First-principles data

Task: estimate the r²SCAN result for NiAs-type nickel bismuthide (P63/mmc).
Answer: partial DOS of Ni 3d states at E_F per eV and Ni atom 0.73, partial DOS of Bi 6s states at E_F per eV and Bi atom 0.068 and partial DOS of Bi 6p states at E_F per eV and Bi atom 0.39

Task: estimate the r²SCAN result for Mg8Zn2In (Immm).
Answer: partial DOS of Zn 3d states at E_F per eV and Zn atom 0.005, partial DOS of In 5s states at E_F per eV and In atom 0.048 and partial DOS of In 5p states at E_F per eV and In atom 0.42

Q: What does r²SCAN+rVV10 give for K3Pd3As2 (R-3m)?
A: The partial DOS of Pd 4d states at E_F per eV and Pd atom is 0.36, the partial DOS of As 4s states at E_F per eV and As atom is 0.003 and the partial DOS of As 4p states at E_F per eV and As atom is 0.83.

Task: estimate the r²SCAN result for MgZrPt4Zn2 (P4/mmm).
Answer: partial DOS of Zr 4d states at E_F per eV and Zr atom 0.59, partial DOS of Pt 5d states at E_F per eV and Pt atom 0.16 and partial DOS of Zn 3d states at E_F per eV and Zn atom 0.005

Q: What does r²SCAN give for cubic Rh2ZnGa (Fm-3m)?
A: The partial DOS of Rh 4d states at E_F per eV and Rh atom is 0.40, the partial DOS of Zn 3d states at E_F per eV and Zn atom is 0.013, the partial DOS of Ga 4s states at E_F per eV and Ga atom is 0.026 and the partial DOS of Ga 4p states at E_F per eV and Ga atom is 0.13.

Task: estimate the r²SCAN result for orthorhombic ZrAu4Al2 (Pnma).
Answer: partial DOS of Zr 4d states at E_F per eV and Zr atom 0.96, partial DOS of Au 5d states at E_F per eV and Au atom 0.084 and partial DOS of Al 3p states at E_F per eV and Al atom 0.35

Task: estimate the r²SCAN result for tetragonal YSc2Zn3 (P4/mmm).
Answer: partial DOS of Y 4d states at E_F per eV and Y atom 1.35, partial DOS of Sc 3d states at E_F per eV and Sc atom 1.32 and partial DOS of Zn 3d states at E_F per eV and Zn atom 0.022

Task: estimate the r²SCAN result for orthorhombic Mg2Pd7Sb2 (Imm2).
Answer: partial DOS of Pd 4d states at E_F per eV and Pd atom 0.23, partial DOS of Sb 5s states at E_F per eV and Sb atom 0.073 and partial DOS of Sb 5p states at E_F per eV and Sb atom 0.46

Q: What does r²SCAN give for monoclinic Mg2Ag3Au4 (C2/m)?
A: The partial DOS of Ag 4d states at E_F per eV and Ag atom is 0.035 and the partial DOS of Au 5d states at E_F per eV and Au atom is 0.052.

Task: estimate the r²SCAN result for tetragonal SrRhPtSi2 (I-4m2).
Answer: partial DOS of Sr 4d states at E_F per eV and Sr atom 0.41, partial DOS of Rh 4d states at E_F per eV and Rh atom 0.95, partial DOS of Pt 5d states at E_F per eV and Pt atom 0.48 and partial DOS of Si 3p states at E_F per eV and Si atom 0.41

Q: What does r²SCAN give for La3RhGe (Pnma)?
A: The partial DOS of La 5d states at E_F per eV and La atom is 0.92, the partial DOS of La 4f states at E_F per eV and La atom is 0.092, the partial DOS of Rh 4d states at E_F per eV and Rh atom is 0.21, the partial DOS of Ge 4s states at E_F per eV and Ge atom is 0.021 and the partial DOS of Ge 4p states at E_F per eV and Ge atom is 0.35.

Q: What does r²SCAN give for rhombohedral MgHfP2 (R-3m)?
A: The partial DOS of Hf 5d states at E_F per eV and Hf atom is 0.20 and the partial DOS of P 3p states at E_F per eV and P atom is 0.15.

Q: What does r²SCAN give for monoclinic Sc4BiAsTe2 (P2/m)?
A: The partial DOS of Sc 3d states at E_F per eV and Sc atom is 0.93, the partial DOS of Bi 6s states at E_F per eV and Bi atom is 0.005, the partial DOS of Bi 6p states at E_F per eV and Bi atom is 0.081, the partial DOS of As 4s states at E_F per eV and As atom is 0.006, the partial DOS of As 4p states at E_F per eV and As atom is 0.047 and the partial DOS of Te 5s states at E_F per eV and Te atom is 0.004.

Q: What does r²SCAN give for orthorhombic Sc3Ag2Sn (Cmmm)?
A: The partial DOS of Sc 3d states at E_F per eV and Sc atom is 1.21, the partial DOS of Ag 4d states at E_F per eV and Ag atom is 0.085, the partial DOS of Sn 5s states at E_F per eV and Sn atom is 0.015 and the partial DOS of Sn 5p states at E_F per eV and Sn atom is 0.23.

Task: estimate the r²SCAN result for Ba4Ag3Ga (Pmm2).
Answer: partial DOS of Ba 5d states at E_F per eV and Ba atom 0.78, partial DOS of Ag 4d states at E_F per eV and Ag atom 0.027, partial DOS of Ga 4s states at E_F per eV and Ga atom 0.019 and partial DOS of Ga 4p states at E_F per eV and Ga atom 0.89

Q: What does r²SCAN give for orthorhombic Ba3Zn2Sn7 (Cmmm)?
A: The partial DOS of Ba 5d states at E_F per eV and Ba atom is 0.33, the partial DOS of Zn 3d states at E_F per eV and Zn atom is 0.013, the partial DOS of Sn 5s states at E_F per eV and Sn atom is 0.045 and the partial DOS of Sn 5p states at E_F per eV and Sn atom is 0.39.

Task: estimate the r²SCAN result for tetragonal Y2Rh5ZnB2 (P4/mbm).
Answer: partial DOS of Y 4d states at E_F per eV and Y atom 0.33, partial DOS of Rh 4d states at E_F per eV and Rh atom 0.42, partial DOS of Zn 3d states at E_F per eV and Zn atom 0.013 and partial DOS of B 2p states at E_F per eV and B atom 0.25

Task: estimate the r²SCAN result for cubic RhPtCuGa (F-43m).
Answer: partial DOS of Rh 4d states at E_F per eV and Rh atom 0.63, partial DOS of Pt 5d states at E_F per eV and Pt atom 0.28, partial DOS of Cu 3d states at E_F per eV and Cu atom 0.16, partial DOS of Ga 4s states at E_F per eV and Ga atom 0.024 and partial DOS of Ga 4p states at E_F per eV and Ga atom 0.12

Task: estimate the r²SCAN result for CsRu2O8 (R-3m).
Answer: partial DOS of Ru 4d states at E_F per eV and Ru atom 1.27 and partial DOS of O 2p states at E_F per eV and O atom 0.53

Task: estimate the r²SCAN result for Zr5In3 (Fmmm).
Answer: partial DOS of Zr 4d states at E_F per eV and Zr atom 1.05, partial DOS of In 5s states at E_F per eV and In atom 0.016 and partial DOS of In 5p states at E_F per eV and In atom 0.28

Task: estimate the r²SCAN+rVV10 result for Bi8Se9 (R-3m).
Answer: partial DOS of Bi 6s states at E_F per eV and Bi atom 0.001, partial DOS of Bi 6p states at E_F per eV and Bi atom 0.075 and partial DOS of Se 4p states at E_F per eV and Se atom 0.007

Task: estimate the r²SCAN result for tetragonal NbNi3Zn2 (P4/mmm).
Answer: partial DOS of Nb 4d states at E_F per eV and Nb atom 0.88, partial DOS of Ni 3d states at E_F per eV and Ni atom 0.48 and partial DOS of Zn 3d states at E_F per eV and Zn atom 0.008

Q: What does r²SCAN give for orthorhombic Sr2AuGe3 (Fmmm)?
A: The partial DOS of Sr 4d states at E_F per eV and Sr atom is 0.16, the partial DOS of Au 5d states at E_F per eV and Au atom is 0.024, the partial DOS of Ge 4s states at E_F per eV and Ge atom is 0.005 and the partial DOS of Ge 4p states at E_F per eV and Ge atom is 0.12.

Task: estimate the r²SCAN result for orthorhombic Sc7Ir2Te2 (Imm2).
Answer: partial DOS of Sc 3d states at E_F per eV and Sc atom 0.68, partial DOS of Ir 5d states at E_F per eV and Ir atom 0.17, partial DOS of Te 5s states at E_F per eV and Te atom 0.006 and partial DOS of Te 5p states at E_F per eV and Te atom 0.030